Simulation summary

## Ga$_{8}$As$_{7}$P (space group F-43m, No. 216), As self-interstitial
r²SCAN with HSE06 band edges results
(0/−) level relative to the valence band maximum: 0.93 eV
(0/−) level's depth below the conduction band minimum: 0.56 eV

## valentinite (Sb$_{2}$O$_{3}$), Sn at the Sb position
DD-RSH-CAM results
(+/0) level relative to the valence band maximum: 0.96 eV
(+/0) level's depth below the conduction band minimum: 2.89 eV
(0/−) level relative to the valence band maximum: 1.25 eV
(0/−) level's depth below the conduction band minimum: 2.60 eV

## MgS (space group R3m, No. 160), Mg self-interstitial
r²SCAN with HSE06 band edges results
remark: further charges may be stable
(2+/+) level relative to the valence band maximum: 3.68 eV
(2+/+) level's depth below the conduction band minimum: 0.85 eV
(+/0) level relative to the valence band maximum: 4.08 eV
(+/0) level's depth below the conduction band minimum: 0.45 eV

## Zn$_{2}$MoO$_{4}$(TeO$_{3}$) (space group P2$_{1}$, No. 4), Te vacancy defect
HSE06 results
remark: further charges may be stable
(+/0) level relative to the valence band maximum: 1.78 eV
(+/0) level's depth below the conduction band minimum: 3.02 eV
(0/2−) level relative to the valence band maximum: 2.88 eV
(0/2−) level's depth below the conduction band minimum: 1.92 eV
(2−/4−) level relative to the valence band maximum: 3.59 eV
(2−/4−) level's depth below the conduction band minimum: 1.21 eV

## BiB2O4F (space group P32), F on O's site, site 3a at 0.15 0.59 0.31
DD-RSH-CAM results
remark: further charges may be stable
(+/−) level relative to the valence band maximum: 5.09 eV
(+/−) level's depth below the conduction band minimum: 2.31 eV

## Ca4(CN2)N2 (space group Pnma), interstitial N
DD-RSH-CAM results
(2+/+) level relative to the valence band maximum: 0.44 eV
(2+/+) level's depth below the conduction band minimum: 2.99 eV
(+/0) level relative to the valence band maximum: 1.72 eV
(+/0) level's depth below the conduction band minimum: 1.70 eV
(0/−) level relative to the valence band maximum: 2.52 eV
(0/−) level's depth below the conduction band minimum: 0.90 eV

## 4H-SiC, silicon–carbon divacancy (Vac$_\text{Si}$–Vac$_\text{C}$)
HSE06 results
(2−/3−) level relative to the valence band maximum: 3.06 eV
(2−/3−) level's depth below the conduction band minimum: 0.08 eV

## Mg$_{2}$GaPN$_{4}$ (space group Pmn2$_{1}$, No. 31), Co at the Mg position
HSE06 results
(+/0) level relative to the valence band maximum: 0.66 eV
(+/0) level's depth below the conduction band minimum: 3.39 eV
(0/−) level relative to the valence band maximum: 3.76 eV
(0/−) level's depth below the conduction band minimum: 0.29 eV

## BaTaF7 (space group Pa-3), Hf_Ta center
r²SCAN with HSE06 band edges results
(0/−) level relative to the valence band maximum: 1.92 eV
(0/−) level's depth below the conduction band minimum: 6.14 eV

## K$_{3}$ErSi$_{3}$O$_{8}$(OH)$_{2}$ (space group Pnma, No. 62), Mg at the Er position
r²SCAN with HSE06 band edges results
remark: further charges may be stable; 4f levels left out
(0/−) level relative to the valence band maximum: 2.19 eV
(0/−) level's depth below the conduction band minimum: 4.35 eV

## K$_{2}$UO$_{4}$ (space group I4/mmm, No. 139), K vacancy defect
r²SCAN with HSE06 band edges results
(0/−) level relative to the valence band maximum: 0.70 eV
(0/−) level's depth below the conduction band minimum: 3.22 eV

## NaDySe$_{2}$ (space group R-3m, No. 166), Mg at the Na position
r²SCAN+rVV10 with HSE06 band edges results
remark: 4f levels left out
(+/0) level relative to the valence band maximum: 2.58 eV
(+/0) level's depth below the conduction band minimum: 0.04 eV

## InAl$_{3}$Sb$_{4}$ (space group P-43m, No. 215), O at the Sb position
r²SCAN+rVV10 with HSE06 band edges results
(+/−) level relative to the valence band maximum: 0.40 eV
(+/−) level's depth below the conduction band minimum: 1.11 eV

## In7GeIrO8 (space group F-43m), Cl on O's site, site 16e at 0.88 0.88 0.88
r²SCAN with HSE06 band edges results
remark: further charges may be stable
(+/0) level relative to the valence band maximum: 1.38 eV
(+/0) level's depth below the conduction band minimum: 0.01 eV

## Ca$_{3}$AlN$_{3}$ (space group P2$_{1}$/c, No. 14), Si at the Al position
r²SCAN with HSE06 band edges results
remark: further charges may be stable
(+/−) level relative to the valence band maximum: 3.60 eV
(+/−) level's depth below the conduction band minimum: 0.04 eV

## MgSeO4 (space group Pnma), S on O's site, site 4c at 0.12 0.25 0.79
DD-RSH-CAM results
(2+/0) level relative to the valence band maximum: 3.32 eV
(2+/0) level's depth below the conduction band minimum: 5.12 eV

## benitoite-type BaSi$_{4}$O$_{9}$, interstitial H
DD-RSH-CAM results
(+/−) level relative to the valence band maximum: 6.03 eV
(+/−) level's depth below the conduction band minimum: 2.47 eV

## zircon-type HfSiO$_{4}$, Ti at the Si position
DD-RSH-CAM results
remark: further charges may be stable
(2+/0) level relative to the valence band maximum: 1.10 eV
(2+/0) level's depth below the conduction band minimum: 7.82 eV
(0/−) level relative to the valence band maximum: 6.11 eV
(0/−) level's depth below the conduction band minimum: 2.81 eV
(−/2−) level relative to the valence band maximum: 7.93 eV
(−/2−) level's depth below the conduction band minimum: 0.99 eV

## beta-Si$_{3}$N$_{4}$, interstitial Ta
DD-RSH-CAM results
(+/0) level relative to the valence band maximum: 4.53 eV
(+/0) level's depth below the conduction band minimum: 2.39 eV
(0/−) level relative to the valence band maximum: 6.07 eV
(0/−) level's depth below the conduction band minimum: 0.84 eV

## CaZr(SO$_{4}$)$_{3}$ (space group R3c, No. 161), La at the Ca position
HSE06 results
remark: further charges may be stable
(+/0) level relative to the valence band maximum: 5.10 eV
(+/0) level's depth below the conduction band minimum: 0.80 eV

## MgCd4Te5 (space group I-4m2), Te vacancy, site 2c at 0 0.5 0.25
DD-RSH-CAM results
remark: further charges may be stable
(2+/0) level relative to the valence band maximum: 1.25 eV
(2+/0) level's depth below the conduction band minimum: 1.06 eV
(0/2−) level relative to the valence band maximum: 2.03 eV
(0/2−) level's depth below the conduction band minimum: 0.27 eV

## Be$_{2}$TeSe (space group I-42d, No. 122), F at the Te position
DD-RSH-CAM results
remark: further charges may be stable
(+/−) level relative to the valence band maximum: 2.44 eV
(+/−) level's depth below the conduction band minimum: 0.83 eV

## Sc2TeSe2 (space group Immm), F on Te's site
HSE06 results
(+/0) level relative to the valence band maximum: 1.32 eV
(+/0) level's depth below the conduction band minimum: 0.02 eV

## Ga3AlN4 (space group Cm), Al vacancy
r²SCAN with HSE06 band edges results
(0/−) level relative to the valence band maximum: 1.68 eV
(0/−) level's depth below the conduction band minimum: 2.05 eV
(2−/3−) level relative to the valence band maximum: 2.71 eV
(2−/3−) level's depth below the conduction band minimum: 1.02 eV